First-principles data

| formula | symmetry | theory | NLO coefficient d$_{powder}$ [pm/V] | maximum second-order NLO coefficient d for co-polarized fundamental and SH waves [pm/V] | nonlinear optical Miller delta δ$_{M}$ [pm/V] |
|---|---|---|---|---|---|
| Ba$_{2}$Lu$_{2}$O$_{5}$ | Ima2 | r2SCAN meta-GGA | 1.69 | 3.03 | 0.078 |
| strontium pyroniobate (Sr$_{2}$Nb$_{2}$O$_{7}$) | Cmc2$_{1}$ | r2SCAN meta-GGA | 4.40 | 7.03 | 0.116 |
| InLaO$_{6}$Te | P312 | r2SCAN meta-GGA | 0.53 | 0.77 | 0.027 |
| CaN$_{8}$Si$_{6}$ | Imm2 | r2SCAN meta-GGA | 1.47 | 2.70 | 0.042 |
| beta-trilithium arsenate | - | r2SCAN meta-GGA | 0.16 | 0.28 | 0.036 |
| Ag$_{2}$HgS$_{2}$Se$_{2}$Si | C2 | r2SCAN meta-GGA | 61.1 | 98.8 | 0.207 |
| BaO$_{7}$Ti$_{2}$Zn$_{2}$ | Imm2 | r2SCAN meta-GGA | 8.82 | 10.3 | 0.191 |
| BaP10 | Cmc21 | r2SCAN meta-GGA | 14.9 | 29.6 | 0.032 |
| CaP | P-6m2 | r2SCAN meta-GGA | 6.73 | 9.76 | 0.024 |